Rb3Lu3Te2S4 (R-3m) / r²SCAN+rVV10 / crystallographic density D_x 5.62 g/cc / cohesive energy E_c 4.70 eV atom⁻¹
CuGaO2 doped to 10^20.4 cm⁻³ with magnesium and prepared at a growth temperature of 1100 °C, a copper share of 1 and an anion share of 0.4 / r²SCAN / log10 of the hole concentration in cm⁻³ 20.00 / dopant chemical potential relative to saturation -0.686 eV
hexagonal Gd-Cu compound GdCu2 (No. 191) / GGA-PBE / magnetization M 0.00 μB/atom
hexagonal vanadium nickel silicide V2Ni3Si (No. 194), no spin / r²SCAN / crystallographic density D_x 7.38 g/cc / cohesive energy E_c 5.03 eV atom⁻¹ / N(E_F) 1.57 per eV per atom